| compound | symmetry | case | theory | result | experiment |
|---|---|---|---|---|---|
| lautite (CuAsS) | Pnma | - | HSE06 + SOC | Seebeck coefficient along c at zero doping and T = 300 K 67 μV/K; Seebeck coefficient along c at zero doping and T = 600 K 197 μV/K; Seebeck coefficient along c at zero doping and T = 900 K 204 μV/K | - |
| Ag2CoGeSe4 | Pmn21 | AFM ↑↓↑↓ | r²SCAN | maximum atom-resolved spin moment 2.329 μB; total energy relative to the calculation initialised with parallel magnetic moments -10.19 meV per Co atom | - |
| CdCl2-type CoCl2 | R-3m | - | r2SCAN+U+rVV10 | hydrostatic pressure coefficient of the energy gap -28.6 meV/GPa; calculated bandgap volume deformation potential αV 0.67 eV; calculated direct band gap deformation potential ∂Eg,dir/∂ln V 0.85 eV; logarithmic volume derivative of the magnetic moment 0.02; K 23.3 GPa | bulk modulus = 22.9 GPa |
| RuSe2(100)/SnO(001) | - | - | r2SCAN+rVV10 with HSE06 band edges | barrier height for holes going from RuSe2 to SnO -1.04 eV; barrier height for electrons going from SnO to RuSe2 -0.06 eV | - |